We ran r2SCAN+rVV10 on MgSiO2(OH)2 [#14] and found that its unit cell volume is 112.5 Å³, its number of atoms in the cell is 16 and its volume per atom is 7.030 Å³.
We ran r2SCAN meta-GGA on Na2ZnS2 [#72] and found that its volume of the conventional unit cell is 414.8 Å³ and its number of formula units Z is 4.
We ran PBE+U on GdMoO4Cl [#12] and found that its unit-cell volume is 511.6 Å³, its number of atoms in the cell is 28 and its volume per atom is 18.27 Å³.
We ran DFT (PBEsol) on Ti2Mo2N3 [#12] and found that its unit cell volume is 148.2 Å³, its number of formula units Z is 2 and its volume per atom is 10.58 Å³.
When Ca2Hf3O8 [P-1] is calculated with HSE06 hybrid DFT, the volume of the unit cell (Z = 2) is 342.4 Å³.
We ran r2SCAN meta-GGA on Hf3ZnAl3Si2 [#189] and found that its unit-cell volume is 147.3 Å³ and its number of atoms in the cell is 9.
When YCo2B2 [#139] is calculated with DFT-LDA, the unit cell volume is 111.6 Å³ and the number of formula units Z is 2.
We ran MACE-MPA-0 (machine-learned potential) on Y2Zn17 [#166] and found that its unit-cell volume (hexagonal axes, Z = 3) is 911.2 Å³.
When Ag3GaI4 [#53] is calculated with r2SCAN+rVV10, the conventional cell volume (Z = 2) is 544.6 Å³.
When PdAu3N [Pm-3m] is calculated with r2SCAN+rVV10, the volume of the unit cell is 77.29 Å³ and the number of formula units Z is 1.
We ran DFT (PBEsol) on CoNiPAs [Pmm2] and found that its unit cell volume is 101.5 Å³, its number of atoms in the cell is 8 and its volume per atom is 12.69 Å³.
When barite (BaSO4) is calculated with PET-MAD (a learned potential that was trained on r2SCAN), at its own relaxed structure and not DFT's, the unit-cell volume is 347.8 Å³ and the number of formula units Z is 4.